DFT results

Q: What does r2SCAN+U give for orthorhombic nickel chromite (space group Ima2, no. 46) (at 600 K)?
A: The lattice thermal conductivity κL of an individual 100 nm crystallite along the a axis is 5.5 W m⁻¹ K⁻¹, the grain-interior phonon thermal conductivity parallel to b at 100 nm grain size is 4.7 W m⁻¹ K⁻¹ and the phonon thermal conductivity in the c direction inside one 100 nm grain is 6.1 W m⁻¹ K⁻¹.